crystal; theory; remark; result
scheelite-type CaWO₄(001)/TiO₂(112) (I4₁/amd) junction; r²SCAN+rVV10; -; "work of separation 1.49 J/m²; shortest distance across 2.17 Å; interface dipole -0.795 eV"
cubic Laves phase MgCu₂(100)/orthorhombic GeSe(001) junction; r²SCAN+rVV10; this method failed a lab check: work of separation; work of separation 1.45 J/m²
trigonal HfS₂(0001)/rhombohedral GeSb₂Te₄(0001) junction; r²SCAN+rVV10; -; "work of separation 0.245 J/m²; shortest distance across 3.57 Å; interface dipole 0.399 eV"
orthorhombic Ag₃PS₄(010)/tetragonal TeO₂(110) junction; r²SCAN+rVV10; -; "work of separation 0.329 J/m²; shortest distance across 2.42 Å; interface dipole 0.740 eV"
Im-3m Li(110) on P63/mmc BaAgP(10-10); r²SCAN+rVV10; this method failed a lab check: work of separation; work of separation 1.12 J/m²
C2/m Sc2Si2O7(110) on C2/c Y2GeO5(20-1); r²SCAN+rVV10; -; "work of separation 1.37 J/m²; shortest distance across 1.99 Å; interface dipole 0.23 eV"
orthorhombic Sr₂Ge(001)/trigonal Nd₂O₂Se(011̄1) junction; r²SCAN+rVV10; -; "work of separation 0.67 J/m²; shortest distance across 2.40 Å; interface dipole -0.53 eV"
Pnma GeS(001) on Fd-3m Ge(111); r²SCAN+rVV10; -; "work of separation 0.75 J/m²; shortest distance across 2.47 Å; interface dipole -0.57 eV"